DFT results

r2SCAN with HSE06 band edges predicts that C vacancy in LiCa2C3H (space group P4/mbm) (site 2d at 0 0.5 0) has a no. of unpaired e⁻ (charge +2) of 0.00, a no. of unpaired e⁻ (charge +1) of 1, a no. of unpaired e⁻ (charge 0) of 2, a no. of unpaired e⁻ (charge -1) of 1 and a no. of unpaired e⁻ (charge -2) of 0.00.
r2SCAN with HSE06 band edges predicts that Cl replacing O in BaSr$_2$GaO$_4$F (space group I4/mcm) has a no. of unpaired e⁻ (charge +1) of 0.00, a no. of unpaired e⁻ (charge 0) of 1 and a no. of unpaired e⁻ (charge -1) of 0.00.
r2SCAN with HSE06 band edges gives a vacancy on the Mg sublattice in high-temperature clinoenstatite (magnesium metasilicate) (space group C2/c) (site 4e at 0 0.74 0.25) a no. of unpaired e⁻ (charge -1) of 1 and a no. of unpaired e⁻ (charge -2) of 0.00.
r2SCAN+rVV10 with HSE06 band edges gives P on Zn's site in Rb2Zn2AsP (space group P-6m2) (site 1c at 1/3 2/3 0) (remark: further charges may be stable) a no. of unpaired e⁻ (charge +1) of 0.00, a no. of unpaired e⁻ (charge 0) of 1 and a no. of unpaired e⁻ (charge -1) of 0.00.